NbTiGe (space group P-62m); MACE-MPA-0 (machine-learned potential); cell volume 146.3 Å³; number of formula units Z 3; volume per atom 16.26 Å³
AlGa2PO7 (space group Cm, monoclinic); LDA; cell volume (Z = 2) 232.3 Å³
Ti4RuNiAl6 (space group Imm2, orthorhombic); r²SCAN; cell volume (24 atoms) 357.6 Å³
Zr4Si2CN (space group P-3m1, trigonal); MACE-MPA-0 (machine-learned potential); volume of the unit cell (Z = 1) 127.4 Å³
InGaTe2 (space group P-6m2, hexagonal); PET-OMat-S+D3(BJ) (machine-learned potential); unit-cell volume 259.7 Å³; number of formula units Z 2
Rb2TeF4Br2 (space group I4/mmm, tetragonal); MS2; unit cell volume (Z = 2) 508.5 Å³
ordered Ga0.8Al0.2N (space group I-4m2, tetragonal); GFN1-xTB (tight binding); cell volume 255.9 Å³; number of atoms in the cell 20; volume per atom 12.80 Å³
TaTi2C2Si (space group P-6m2, hexagonal); SevenNet-0 (machine-learned potential); cell volume V 148.9 Å³; number of atoms in the cell 12; volume per atom 12.41 Å³
HfTiMoPt (space group P4mm); MACE-MPA-0 (machine-learned potential); unit cell volume 68.01 Å³; number of formula units Z 1
HfMoGa (space group Imma, orthorhombic); r²SCAN+SOC; unit cell volume 206.7 Å³; number of atoms in the cell 12; volume per atom 17.22 Å³
YScIn2N4 (space group P2/m, monoclinic); PET-OMat-S (machine-learned potential); cell volume V (Z = 1) 104.6 Å³
TiGeO4 (space group I41md); r²SCAN; conventional cell volume (Z = 4) 237.6 Å³; volume per atom 9.900 Å³